Computed values

| Crystal | Symmetry | Theory | Remark | Result |
|---|---|---|---|---|
| Ti2Hg2C | P-3m1 | PBEsol | - | total magnetic moment 0.00 μB/formula unit |
| CdMoTe2 | C2/m | r2SCAN+rVV10 | - | magnetic moment per formula unit 0.00 μB |
| NbRe2Se2Te4 | P3m1 | PBEsol+SOC | - | magnetic moment per formula unit 0.08 μB |
| CoMn4O8 | R-3m | r2SCAN+U | - | net moment 11.00 μB per formula unit |
| Cs3SbSe3 | P213 | PBEsol | - | net magnetic moment 0.00 μB/formula unit |
| Co2Ag3Al3 | P4/mmm | HSE06 | another spin order may be lower | total spin moment per formula unit 2.80 μB |
| Li2Ni3SbO8 | R-3 | r2SCAN+U | - | magnetic moment per formula unit 3.00 μB |
| SrLu2O4 | Pnma | r2SCAN | - | magnetic moment 0.00 μB/formula unit |
| SrZn2BeO4 | I-42m | r2SCAN | - | magnetic moment 0.00 μB/formula unit |
| μ-Mo6Co7 | - | PBE | - | magnetic moment 1.77 μB/formula unit |
| Pb4Sn2TaAsO13 | Pc | r2SCAN | - | net moment 0.00 μB/formula unit |
| Ti6Mo9CuZnGe4C12 | P3 | r2SCAN | - | net moment 0.00 μB/formula unit |
| Li6BeO4 | P-43m | r2SCAN | - | net magnetic moment per formula unit 0.00 μB |
| Ca12H4Si3O16 | P-4 | r2SCAN | - | magnetic moment 0.00 μB/formula unit |
| CrFe3Si4 | R3 | r2SCAN | the magnetic order is undecided | magnetic moment 0.00 μB per formula unit |
| LiOCN | R3m | r2SCAN | - | total magnetic moment 0.00 μB per formula unit |
| GaNbWS5 | P6_3mc | r2SCAN+rVV10 | - | magnetic moment 0.00 μB/formula unit |
| RbAg3Te2 | C2/m | r2SCAN+rVV10 | - | total magnetic moment 0.00 μB per formula unit |
| NaSmO2 | I4_1/amd | r2SCAN | 4f moments left out | net magnetic moment 0.00 μB/formula unit |
| Mg2MnPCl3 | P3m1 | r2SCAN | - | magnetic moment 0.00 μB per formula unit |
| W2CrFe | Fm-3m | HSE06 | another spin order may be lower | total magnetic moment per formula unit 2.31 μB |
| MgTi3N | Pm-3m | r2SCAN | - | net moment per formula unit 0.00 μB |
| MoZrVS6 | P3m1 | rev-vdW-DF2 | another spin order may be lower | net moment 0.99 μB per formula unit |
| MnCrGeO6 | C2/m | r2SCAN+U | the magnetic order is undecided | total spin moment per formula unit 0.00 μB |
| CdTiO3 | R3c | r2SCAN | - | magnetic moment 0.00 μB/formula unit |
| CsB3S5 | P-42_1m | PBE | - | total spin moment 0.00 μB/formula unit |
| CoNi5Mg2C2 | I4/mmm | r2SCAN | another spin order may be lower | total magnetic moment 2.14 μB/formula unit |
| GeMo2N4 | Amm2 | r2SCAN | - | net magnetic moment per formula unit 0.00 μB |
| TiNiAs | P-62m | r2SCAN+rVV10 | - | magnetic moment 0.00 μB/formula unit |
| Cr2AlAs | P2_1 | PBE | another spin order may be lower | magnetic moment 0.97 μB/formula unit |
| Sn3O4 | P2_1/c | r2SCAN+rVV10 | - | magnetic moment per formula unit 0.00 μB |
| Sc2NiAl8 | P4/mmm | r2SCAN | - | magnetic moment per formula unit 0.00 μB |